Computed values

1. PdAgAl$_2$ (No. 123): r2SCAN ⟨V$_{Bader}$⟩(Pd) 22.5 Å³, ⟨V$_{Bader}$⟩(Ag) 21.2 Å³, ⟨V$_{Bader}$⟩(Al) 8.2 Å³